First-principles data

We ran r2SCAN+rVV10 on CsBiSnCl₆ (space group P312) and found that its electron mass (in the ab plane) is 0.77 m_e and its electron mass (along c) is 1.9 m_e. We ran r2SCAN+rVV10 on C₁₄H₁₀Hg₂S₂ (space group P1̄) and found that its electron mass (at 8° from [1−11]) is 0.60 m_e, its electron mass (at 16° from [1−1−1]) is 1.7 m_e and its electron mass (at 21° from [110]) is 2.8 m_e. When RbLaIn₂Cl₆ (space group R3) is calculated with r2SCAN+rVV10, the electron mass (in the ab plane) is 13 m_e and the electron mass (along c) is 20 m_e. When AgCd₂(PO₄)₂ (space group P1̄) is calculated with r²SCAN, the electron mass (along a) is 5.4 m_e.